{"compound": "Li₂NpSnBr₈", "space_group": "P1̄, No. 2", "method": "r2SCAN+rVV10", "VB effective density of states at 300 K [per cm³]": 3.3e+19, "valence-band separation E_v1 − E_v2 within the VBM spin channel [eV]": 0.65, "magnitude of the VBM offset between spin channels [eV]": 0.13}
{"compound": "KTlPu₂Cl₈", "space_group": "P2/m, No. 10", "method": "r2SCAN+rVV10", "VB effective density of states at 300 K [per cm³]": 2.9e+20, "valence-band separation E_v1 − E_v2 within the VBM spin channel [eV]": 0.00, "magnitude of the VBM offset between spin channels [eV]": 1.03}
{"compound": "Cs₂MnVS₄", "space_group": "Fddd, No. 70", "method": "r2SCAN+rVV10", "VB effective density of states at 300 K [per cm³]": 3.3e+20, "valence-band separation E_v1 − E_v2 within the VBM spin channel [eV]": 0.00, "magnitude of the VBM offset between spin channels [eV]": 0.54}
{"compound": "RbMgNpBr₆", "space_group": "P3̄1c, No. 163", "method": "r2SCAN+rVV10", "VB effective density of states at 300 K [per cm³]": 1.2e+21, "valence-band separation E_v1 − E_v2 within the VBM spin channel [eV]": 0.00, "magnitude of the VBM offset between spin channels [eV]": 2.06}
{"compound": "V₃O₄F₂", "space_group": "P1, No. 1", "method": "r2SCAN+U", "VB effective density of states at 300 K [per cm³]": 2.1e+20, "valence-band separation E_v1 − E_v2 within the VBM spin channel [eV]": 0.08, "magnitude of the VBM offset between spin channels [eV]": 2.19}
{"compound": "PbMnPuO₆", "space_group": "P3̄1c, No. 163", "method": "r2SCAN", "VB effective density of states at 300 K [per cm³]": 8.6e+20, "valence-band separation E_v1 − E_v2 within the VBM spin channel [eV]": 0.00, "magnitude of the VBM offset between spin channels [eV]": 0.24}
{"compound": "KNiInCl₆", "space_group": "P312, No. 149", "method": "r2SCAN+U+rVV10", "VB effective density of states at 300 K [per cm³]": 5.7e+20, "valence-band separation E_v1 − E_v2 within the VBM spin channel [eV]": 0.00, "magnitude of the VBM offset between spin channels [eV]": 0.27}
{"compound": "FrTcF₆", "space_group": "R3̄m, No. 166", "method": "r2SCAN", "VB effective density of states at 300 K [per cm³]": 1.1e+21, "valence-band separation E_v1 − E_v2 within the VBM spin channel [eV]": 0.00, "magnitude of the VBM offset between spin channels [eV]": 2.64}